DFT results

At the DFT (r2SCAN) level, ThYSe<sub>2</sub> (space group R-3m) shows a volume of the conventional unit cell (hexagonal axes, 12 atoms) of 300.6 Å³.
At the r2SCAN+rVV10 level, Hf2CoIn (space group Fm-3m) shows a volume of the conventional unit cell (16 atoms) of 297.6 Å³.
At the BEEF-vdW level, Rb2BeO2 (space group I4/mmm) shows a volume of the conventional unit cell (Z = 2) of 223.9 Å³ and a volume per atom of 22.39 Å³.
At the DFT-LDA level, InBi (space group F-43m) shows a volume of the conventional unit cell of 290.2 Å³, a number of formula units Z of 4 and a volume per atom of 36.28 Å³.
At the DFT (r2SCAN) level, V3Cr3GaGe (space group Ia-3) shows a volume of the conventional unit cell of 856.3 Å³ and a number of atoms in the cell of 64.
At the PET-OMAD-S (machine-learned potential) level, GaHgSe<sub>2</sub> (space group R-3m) shows a volume of the conventional unit cell (hexagonal axes, 12 atoms) of 254.9 Å³.
At the DFT (r2SCAN) level, Nb4NiGe (space group P4/mcc) shows a volume of the conventional unit cell of 196.0 Å³, a number of formula units Z of 2 and a volume per atom of 16.33 Å³.
According to DFT (r2SCAN), Ni5Pt4 (space group I4/mmm) has a volume of the conventional unit cell (18 atoms) of 233.1 Å³.
At the r2SCAN+rVV10 level, Bi<sub>4</sub>As<sub>3</sub>Se (space group Pm) shows a volume of the conventional unit cell (Z = 1) of 221.4 Å³.
At the DFT (PBEsol) level, NiSeTe (space group P2<sub>1</sub>3) shows a volume of the conventional unit cell (12 atoms) of 223.3 Å³.
According to rev-vdW-DF2, Sn2SeTe (space group Pmn21) has a volume of the conventional unit cell of 239.3 Å³ and a number of formula units Z of 2.
According to SevenNet-0 (machine-learned potential), CrIrO<sub>4</sub> (space group Cmmm) has a volume of the conventional unit cell of 129.4 Å³ and a number of atoms in the cell of 12.
According to PET-OMat-S (machine-learned potential), NiZrSi<sub>3</sub> (space group Cmmm) has a volume of the conventional unit cell (Z = 4) of 302.0 Å³.
At the DFT (PBEsol) level, Ni<sub>6</sub>Nb<sub>2</sub>Ta<sub>5</sub> (space group R-3m) shows a volume of the conventional unit cell (hexagonal axes, Z = 3) of 547.7 Å³ and a volume per atom of 14.04 Å³.
At the PET-OMat-S (machine-learned potential) level, Pd<sub>10</sub>LaNa (space group P6/mmm) shows a volume of the conventional unit cell (Z = 1) of 222.1 Å³.
At the DFT (r2SCAN) level, Na2Sm2Ti3O10 (space group I4/mmm) shows a volume of the conventional unit cell (34 atoms) of 410.4 Å³ and a volume per atom of 12.07 Å³.
According to DFT (r2SCAN), Au<sub>6</sub>CaSr<sub>8</sub>O<sub>12</sub> (space group C2/m) has a volume of the conventional unit cell (Z = 4) of 1971 Å³.
According to DFT (r2SCAN), NiTa<sub>4</sub>Si (space group P4/mcc) has a volume of the conventional unit cell (12 atoms) of 189.1 Å³ and a volume per atom of 15.76 Å³.
At the DFT-LDA level, Al<sub>5</sub>GaP<sub>6</sub> (space group P3m1) shows a volume of the conventional unit cell (12 atoms) of 239.5 Å³ and a volume per atom of 19.96 Å³.
According to r2SCAN+SOC, Rh<sub>6</sub>VW (space group P-6m2) has a volume of the conventional unit cell (8 atoms) of 110.0 Å³.
At the hybrid DFT (HSE06) level, Al6WO12 (space group P-1) shows a volume of the conventional unit cell of 172.5 Å³ and a number of formula units Z of 1.
According to SCAN, zinc-blende SnC has a volume of the conventional unit cell (Z = 4) of 128.1 Å³.
At the DFT (r2SCAN) level, VBiCa<sub>2</sub>O<sub>6</sub> (space group Cmc2<sub>1</sub>) shows a volume of the conventional unit cell (40 atoms) of 587.6 Å³.
According to PBEsol+D3(BJ), CdZnS2 (space group P3m1) has a volume of the conventional unit cell of 86.68 Å³ and a number of atoms in the cell of 4.